Within GGA-PBEsol, In₂NSb (space group #156) is found to have a conventional cell volume (4 atoms) of 90.21 Å³.
Within PET-MAD-S 1.6 (machine-learned potential), K2Li4BiSb (space group Pmm2) is found to have a conventional cell volume (Z = 1) of 223.9 Å³.
Within mBEEF, chalcopyrite AgAlS2 (space group I-42d) is found to have a conventional cell volume of 343.2 Å³ and a number of atoms in the cell of 16.
Within HSE, MgLi₂GeO₄ (space group #31) is found to have a conventional cell volume (Z = 2) of 172.2 Å³ and a volume per atom of 10.76 Å³.
Within r2SCAN+rVV10, SrP₂F₁₂ (space group #115) is found to have a conventional cell volume (15 atoms) of 204.1 Å³.
fcc Al was studied in WC, where its conventional cell volume equals 65.48 Å³ and its number of atoms in the cell equals 4.
Sn₂Mg₃O₇ (space group #36) was studied in r2SCANh, where its conventional cell volume equals 524.6 Å³ and its number of atoms in the cell equals 48.
Within Stillinger-Weber (force field), Zn₃Hg₅S₇Se (space group #156) is found to have a conventional cell volume (16 atoms) of 373.6 Å³ and a volume per atom of 23.35 Å³.
V₂ZrN (space group #129) was studied in MS-B86bl, where its conventional cell volume equals 104.8 Å³ and its number of formula units Z equals 2.
Be₃CuEu₂Ge₄ (space group #115) was studied in GGA-PBE, where its conventional cell volume (Z = 1) equals 168.2 Å³ and its volume per atom equals 16.82 Å³.
Within GGA-PBE, delafossite LaCuO2 (space group R-3m) is found to have a conventional cell volume (hexagonal axes, Z = 3) of 221.8 Å³.
Within PET-OMAD-S (machine-learned potential), IrTlS₂ (space group #166) is found to have a conventional cell volume (hexagonal axes) of 238.9 Å³ and a number of atoms in the cell of 12.